Simulation summary

## AlAuCs$_{2}$I$_{6}$ (P4/mmm)
MACE-MPA-0 (machine-learned potential) results
cell volume: 415.8 Å³
number of atoms in the cell: 10